First-principles data

compound  space group  system  theory  Sommerfeld coefficient γ [mJ/(mol K²)]
AuNiO2 (gold nickel oxide)  C2/c  -  PBEsol+DMFT  6.952
Nb4TiC3  P63/mmc  -  PBEsol+DMFT  17.736
CaCo4As2  P42/mnm  (001) surface, 9.0 Å film  PBEsol+DMFT  80.64
C15 TaV2  -  -  PBEsol+DMFT  17.454
V2Ru  P-3m1  (10-10) surface, 10.7 Å film  PBEsol+DMFT  10.290
TiTa2W3N6 (titanium tantalum tungsten nitride)  P3m1  -  PBEsol+DMFT  13.16
Sc-W-Ru compound ScWRu  Imma  at the lattice parameters of ScWFe  PBEsol+DMFT  6.054
MoVSe2Te2  P3m1  -  PBEsol+DMFT  21.396
N3Ni2OPr2  Fmmm  -  PBEsol+DMFT  11.976
Co2NiTe6 (cobalt nickel telluride)  P-31m  -  PBEsol+DMFT  12.042
Nb2Pt3  Immm  -  PBEsol+DMFT  7.215
Ru-Ni compound Ru2Ni  I4/mmm  -  PBEsol+DMFT  13.854